| compound | symmetry | functional | result |
|---|---|---|---|
| Lu2ScInN4 (lutetium scandium indium nitride) | R3m | PBE | volume of the conventional unit cell (hexagonal axes) 305.9 Å³; number of formula units Z 3 |
| ZrCo3B2 (zirconium cobalt boride) | P6/mmm | PET-OMat-S (machine-learned potential) | volume of the conventional unit cell (6 atoms) 61.89 Å³; volume per atom 10.32 Å³ |
| BiAgPo2 | R-3m | r2SCAN+rVV10 | volume of the conventional unit cell (hexagonal axes, Z = 3) 372.5 Å³ |
| MgScTiS4 (magnesium scandium titanium sulfide) | Imma | r2SCAN | volume of the conventional unit cell (Z = 4) 582.1 Å³; volume per atom 20.79 Å³ |
| GeSi7 | P-4m2 | PET-OMAD-S (machine-learned potential) | volume of the conventional unit cell 162.6 Å³; number of formula units Z 1; volume per atom 20.32 Å³ |
| pyrite-type SnO2 | Pa-3 | rigid-ion Morse (force field) | volume of the conventional unit cell (12 atoms) 133.3 Å³; volume per atom 11.11 Å³ |
| SnMgBi2SeS4 | P3m1 | r2SCAN | volume of the conventional unit cell 226.6 Å³; number of atoms in the cell 9; volume per atom 25.18 Å³ |
| Ga2AlRhO6 (gallium aluminum rhodium oxide) | P2_1/m | HSE06 | volume of the conventional unit cell (20 atoms) 208.0 Å³; volume per atom 10.40 Å³ |
| RbTaTe3 (rubidium tantalum telluride) | P6_3/mmc | r2SCAN+rVV10 | volume of the conventional unit cell 341.3 Å³; number of atoms in the cell 10 |
| NbMoN2 | R-3m | PBEsol | volume of the conventional unit cell (hexagonal axes) 122.3 Å³; number of atoms in the cell 12 |
| KLiBi2O6 (potassium lithium bismuth oxide) | R3 | MACE-MPA-0 (machine-learned potential) | volume of the conventional unit cell (hexagonal axes) 431.0 Å³; number of formula units Z 3 |
| β-ZnP2O6 | - | PBEsol | volume of the conventional unit cell (72 atoms) 967.7 Å³ |
| AlSb | P63/mmc | LDA | volume of the conventional unit cell 89.80 Å³; number of atoms in the cell 4 |
| YSc2AlN4 (yttrium scandium aluminum nitride) | P2/m | r2SCAN | volume of the conventional unit cell (Z = 1) 92.91 Å³ |
| intermetallic Rh2CuGa | Fm-3m | mBEEF | volume of the conventional unit cell (Z = 4) 206.1 Å³ |
| intermetallic Nb5Au2Cd | P4/mmm | r2SCAN | volume of the conventional unit cell (8 atoms) 146.0 Å³ |
| Rb2AuF (rubidium gold fluoride) | R-3m | r2SCAN | volume of the conventional unit cell (hexagonal axes, Z = 3) 363.5 Å³ |
| CuGeAsSe | R3m | r2SCAN+rVV10 | volume of the conventional unit cell (hexagonal axes, Z = 3) 257.6 Å³; volume per atom 21.47 Å³ |
| CsLi2Br3 (cesium lithium bromide) | Immm | r2SCAN+rVV10 | volume of the conventional unit cell 339.6 Å³; number of atoms in the cell 12 |
| InAgTe2 chalcopyrite | - | LDA | volume of the conventional unit cell (Z = 4) 513.4 Å³ |
| AlGa3Li2As2Te4 | Cm | r2SCAN+rVV10 | volume of the conventional unit cell 643.4 Å³; number of formula units Z 2 |
| Cs4HgAs2 (cesium mercury arsenide) | R-3m | r2SCAN+rVV10 | volume of the conventional unit cell (hexagonal axes) 972.5 Å³; number of atoms in the cell 21; volume per atom 46.31 Å³ |
| K2ZrS3 (potassium zirconium sulfide) | P2_1/m | rev-vdW-DF2 | volume of the conventional unit cell (12 atoms) 299.9 Å³ |
| sphalerite-type CdTe | - | PBEsol | volume of the conventional unit cell (Z = 4) 273.5 Å³; volume per atom 34.19 Å³ |
| LaPtIrGe2 (lanthanum platinum iridium germanide) | I-4m2 | PBEsol | volume of the conventional unit cell 183.8 Å³; number of atoms in the cell 10 |
| Li4CuNI2 | Immm | PBEsol | volume of the conventional unit cell (Z = 2) 309.9 Å³ |
| B2 RhHf | - | r2SCAN | volume of the conventional unit cell (Z = 1) 34.28 Å³ |
| V4C3S2 | P-3m1 | r2SCAN | volume of the conventional unit cell 106.2 Å³; number of atoms in the cell 9 |
| BaSrPb2Te4 (barium strontium lead telluride) | P2/m | PBEsol | volume of the conventional unit cell 290.8 Å³; number of atoms in the cell 8 |
| cubic perovskite ScLaO3 | Pm-3m | r2SCAN | volume of the conventional unit cell 66.35 Å³; number of atoms in the cell 5; volume per atom 13.27 Å³ |
| Cu2NdGeP | I4mm | PBEsol | volume of the conventional unit cell (10 atoms) 160.3 Å³ |
| Hf3SiO8 | P-43m | MACE-MPA-0+D3(BJ) (machine-learned potential) | volume of the conventional unit cell (Z = 1) 125.1 Å³ |